Calculated properties

[r2SCAN with HSE06 band edges] ZrCuSiAs-type LaZnAsO, C replacing As (CAs) (remark: further charges may be stable): transition level above valence band (0/-1) = 0.29 eV, transition level below conduction band (0/-1) = 1.02 eV
[r2SCAN meta-GGA] double perovskite Sr2GdIrO6: electrons per atom (filled shells, Gd 5d) = 1.4, band centre from the Fermi level (filled shells, Gd 5d) = -4.04 eV, electrons per atom (filled shells, Gd 4f) = 7.1, band centre from the Fermi level (filled shells, Gd 4f) = -3.40 eV, electrons per atom (filled shells, Ir 5d) = 6.3, band centre from the Fermi level (filled shells, Ir 5d) = -4.67 eV